Computed values

Calculations on MnGe (manganese monogermanide) in C2/m with DFT (r2SCAN) yield a manganese 3d density of states at the Fermi energy per eV per manganese atom of 0.39, a germanium 4s density of states at the Fermi energy per eV per germanium atom of 0.019 and a germanium 4p density of states at the Fermi energy per eV per germanium atom of 0.21.
Calculations on Mn3GeC in Cmcm with DFT (r2SCAN) yield a manganese 3d density of states at the Fermi energy per eV per manganese atom of 0.48, a germanium 4s density of states at the Fermi energy per eV per germanium atom of 0.034, a germanium 4p density of states at the Fermi energy per eV per germanium atom of 0.17 and a carbon 2p density of states at the Fermi energy per eV per carbon atom of 0.10.
Calculations on MgAl4 in Immm with DFT (r2SCAN) yield an aluminum 3p density of states at the Fermi energy per eV per aluminum atom of 0.30.
Calculations on La2Ni3AuSi4 in P-4m2 with DFT (r2SCAN) yield a lanthanum 5d density of states at the Fermi energy per eV per lanthanum atom of 0.58, a lanthanum 4f density of states at the Fermi energy per eV per lanthanum atom of 0.077, a nickel 3d density of states at the Fermi energy per eV per nickel atom of 0.46, a gold 5d density of states at the Fermi energy per eV per gold atom of 0.14 and a silicon 3p density of states at the Fermi energy per eV per silicon atom of 0.32.